Computed values

Crystal; Symmetry; System; Theory; Result
orthorhombic Ru₂PtAl₃; Cmmm, orthorhombic; pressure: 3 GPa; HSE06; frequency of the lowest Γ-point optical mode (negative values denote imaginary frequencies) 116.0 cm^-1
tetragonal HfV₂Al₄; I4/mmm, tetragonal; -; HSE06; frequency of the lowest Γ-point optical mode (negative values denote imaginary frequencies) 95.42 cm^-1
tetragonal CaYPd₂; P4/mmm, tetragonal; -; r2SCAN; frequency of the lowest Γ-point optical mode (negative values denote imaginary frequencies) 86.93 cm^-1
cubic Pb₂AlTaO₆; Fm3̄m, cubic; -; PBEsol; "frequency of the lowest Γ-point optical mode (negative values denote imaginary frequencies) 23.63 cm^-1; average ε∞ 6.593; mean long-wavelength refractive index 2.568; Δn (ne − no) 0.000"
chalcopyrite CuGaS₂; I4̄2d, tetragonal; -; PBEsol; frequency of the lowest Γ-point optical mode (negative values denote imaginary frequencies) 83.63 cm^-1
tetragonal SrCa₃S₄; P4/mmm, tetragonal; -; PBEsol; "frequency of the lowest Γ-point optical mode (negative values denote imaginary frequencies) 73.16 cm^-1; average ε∞ 5.114; mean long-wavelength refractive index 2.261; Δn (ne − no) 0.002"
orthorhombic Zn₄SSeTe₂; Pmm2, orthorhombic; -; PET-MAD-S 1.6 (machine-learned potential); frequency of the lowest Γ-point optical mode (negative values denote imaginary frequencies) -112.4 cm^-1
tetragonal Mn₂Fe₂Co₃; I4/mmm, tetragonal; -; PET-OMat-S (machine-learned potential); frequency of the lowest Γ-point optical mode (negative values denote imaginary frequencies) 121.0 cm^-1